| Crystal | Space group | Functional | Mean S–neighbor distance (2 nearest neighbors) [angstrom] |
|---|---|---|---|
| Ba2Sn2S3O3 | Fmmm | r²SCAN | 2.553 |